Computed values

* PtTe5 (P2/m), +1.12% [010]/[100] shear strain: DFT (r2SCAN) lowest Γ-point phonon frequency excluding acoustic modes (imaginary reported as negative) 37.01 1/cm
* antiperovskite Ti3InN, uniaxial [001] strain of +4.5%, laterally clamped: DFT (PBEsol) lowest Γ-point phonon frequency excluding acoustic modes (imaginary reported as negative) 160.6 1/cm
* In2Ga2As3Sb (P3m1), at 2 gigapascals: GFN1-xTB (tight binding) lowest Γ-point phonon frequency excluding acoustic modes (imaginary reported as negative) -28.83 1/cm
* Hg4SeTe3 (P3m1): MACE-MPA-0 (machine-learned potential) lowest Γ-point phonon frequency excluding acoustic modes (imaginary reported as negative) 19.93 1/cm
* zinc-blende SiGe, +0.75% uniaxial strain parallel to [110]: GFN1-xTB (tight binding) lowest Γ-point phonon frequency excluding acoustic modes (imaginary reported as negative) 328.1 1/cm
* rubidium tin trichloride (P21/m): MACE-MPA-0+D3(BJ) (machine-learned potential) lowest Γ-point phonon frequency excluding acoustic modes (imaginary reported as negative) 18.40 1/cm
* SrNi2In2 (C2/m): hybrid DFT (HSE06) lowest Γ-point phonon frequency excluding acoustic modes (imaginary reported as negative) 91.14 1/cm
* MgPtPdSi (F-43m): SevenNet-l3i5 (machine-learned potential) lowest Γ-point phonon frequency excluding acoustic modes (imaginary reported as negative) 71.54 1/cm